First-principles data

Compound, Space group, Theory, Result
Ta₂MoN₃, P-62c, OFR2, cell volume V (12 atoms) 134.1 Å³
UNb2B4, Immm, r²SCAN, cell volume V 164.5 Å³; number of atoms in the cell 14; volume per atom 11.75 Å³
Hf₂Se₃, P2₁/m, r²SCAN, cell volume V (10 atoms) 232.4 Å³
SrSc₂SiO₆, P2₁/c, r²SCAN, cell volume V (40 atoms) 526.8 Å³
Sc2MgS4, Fd-3m, PET-OMat-S (machine-learned potential), cell volume V (Z = 8) 1226 Å³
Li2CdSnBr6, R3, r²SCAN, cell volume V (hexagonal axes) 830.7 Å³; number of formula units Z 3; volume per atom 27.69 Å³
BaSr₂CaTe₄, P2/m, PBEsol, cell volume V 290.8 Å³; number of atoms in the cell 8
Th₃B₂C₃, P2/m, r2SCAN+rVV10, cell volume V (8 atoms) 128.2 Å³; volume per atom 16.03 Å³
PdCuSn₈, C222, PBE, cell volume V (20 atoms) 507.3 Å³; volume per atom 25.36 Å³
B₆As₅Sb, Cm, r²SCAN, cell volume V (Z = 2) 346.4 Å³
monoclinic FeNbO₄, P2/c, r2SCAN+U, cell volume V (Z = 2) 131.3 Å³; volume per atom 10.94 Å³
IrAgNiAl3, P4mm, r²SCAN, cell volume V (6 atoms) 82.88 Å³